Calculations on trigonal GeO2(01-11) grown on ScAlN2(110) [wurtzite (10-10)], fit 3 with r²SCAN+rVV10 yield a shortest nearest-neighbor distance across the interface of 1.78 Å.

Calculations on AlF3(0001) grown on Ta2O5(100) with r²SCAN+rVV10 yield a shortest nearest-neighbor distance across the interface of 1.81 Å.

Calculations on Pm-3m LaB6(111) on P-3m1 ZrS2(0001) with r²SCAN+rVV10 yield a shortest nearest-neighbor distance across the interface of 2.74 Å and an interface dipole barrier of -1.40 eV.

With r²SCAN+rVV10, we obtain for Al(100) grown on BiOI(001), fit 2 a shortest nearest-neighbor distance across the interface of 3.50 Å and an interface dipole barrier of -0.195 eV.